DFT-PBEsol run on CePt2 (space group Fd-3m) finished: unit cell volume = 446.9 Å³, number of atoms in the cell = 24
DFT-PBEsol run on CrTeO6 (space group P4/mmm) finished: unit cell volume = 101.0 Å³, number of atoms in the cell = 8
PET-OMAD-S (machine-learned potential) run on ordered Sn0.5Si0.5Ge2N4 (space group Pm) finished: unit cell volume = 175.7 Å³, number of atoms in the cell = 14, volume per atom = 12.55 Å³
DFT-PBEsol run on SrBi2HfO6 (space group R3) finished: unit cell volume (hexagonal axes, Z = 3) = 461.8 Å³
DFT-r2SCAN run on Sc2Ni9Zn (space group P4/mmm) finished: unit cell volume = 143.3 Å³, number of atoms in the cell = 12
DFT-r2SCAN run on Co2NiAgAl4 (space group Cmmm) finished: unit cell volume = 201.1 Å³, number of atoms in the cell = 16
DFT-HSE06 run on KBr3 (space group R-3m) finished: unit cell volume (hexagonal axes, 12 atoms) = 577.9 Å³
DFT-r2SCAN run on LaMg3Pd2 (space group C2/m) finished: unit cell volume = 529.0 Å³, number of formula units Z = 4
PET-MAD-S 1.6 (machine-learned potential) run on wurtzite CdS (space group P63mc) finished: unit cell volume = 101.4 Å³, number of atoms in the cell = 4
SevenNet-0 (machine-learned potential) run on ZrPtAl (space group P63/mmc) finished: unit cell volume (6 atoms) = 105.2 Å³, volume per atom = 17.53 Å³
DFT-r2SCAN run on SrMn2GaAsO3 (space group I4mm) finished: unit cell volume (16 atoms) = 230.9 Å³, volume per atom = 14.43 Å³
DFT-r2SCAN run on Ca2MgMoO6 (space group C2/m) finished: unit cell volume = 231.0 Å³, number of atoms in the cell = 20
DFT-PBEsol run on Na2PtO3 (space group C2/m) finished: unit cell volume = 270.1 Å³, number of atoms in the cell = 24
PET-MAD-S 1.6 (machine-learned potential) run on Al (aluminum) (space group Ia-3) finished: unit cell volume (16 atoms) = 368.7 Å³
TM run on MgMoSe4 (space group P2/c) finished: unit cell volume (12 atoms) = 276.5 Å³, volume per atom = 23.04 Å³
PBE+U run on K2NaMnF6 (space group I4/mmm) finished: unit cell volume = 304.0 Å³, number of formula units Z = 2
DFT-PBEsol run on B2 YZn finished: unit cell volume (Z = 1) = 43.61 Å³
DFT-r2SCAN run on YMn4Fe8 (space group Fmm2) finished: unit cell volume (Z = 4) = 719.7 Å³
DFT-PBEsol run on La2O (space group P4/mmm) finished: unit cell volume (3 atoms) = 66.09 Å³
WC run on α′-Ag3In finished: unit cell volume (4 atoms) = 71.22 Å³, volume per atom = 17.81 Å³
DFT-r2SCAN run on Pd3Se4 (space group Cmcm) finished: unit cell volume (28 atoms) = 696.1 Å³
DFT-HSE06 run on Cu2ZnTiS4 (space group Pmn21) finished: unit cell volume (Z = 2) = 307.5 Å³, volume per atom = 19.22 Å³
DFT-r2SCAN run on cubic Laves phase LaAl2 (space group Fd-3m) finished: unit cell volume = 537.6 Å³, number of formula units Z = 8
SCAN+rVV10 run on PbCaF4 (space group P4/mmm) finished: unit cell volume (Z = 1) = 90.65 Å³, volume per atom = 15.11 Å³
DFT (LDA) run on ScInSb2Se6 (space group R3m) finished: unit cell volume (hexagonal axes) = 740.7 Å³, number of atoms in the cell = 30
PET-OMat-S (machine-learned potential) run on Ni6In2BiSb (space group Pmm2) finished: unit cell volume (Z = 1) = 162.6 Å³, volume per atom = 16.26 Å³
DFT-r2SCAN run on CuInO3 (space group P63/mmc) finished: unit cell volume = 112.9 Å³, number of atoms in the cell = 10
DFT-PBE run on Pb2Hf2N3F3 (space group Pmmm) finished: unit cell volume = 152.0 Å³, number of atoms in the cell = 10
DFT-r2SCAN run on Zr2Co2Pb (space group Cmmm) finished: unit cell volume = 182.9 Å³, number of formula units Z = 2, volume per atom = 18.29 Å³
vdW-DF3-opt2 run on NaIn2BiI6 (space group R3) finished: unit cell volume (hexagonal axes, 30 atoms) = 1276 Å³
DFT-PBE run on In2GaPSb2 (space group I-4m2) finished: unit cell volume = 369.1 Å³, number of formula units Z = 2, volume per atom = 30.76 Å³
MS-PBEl run on CuAl2-type Ta2Ni finished: unit cell volume = 183.4 Å³, number of formula units Z = 4, volume per atom = 15.28 Å³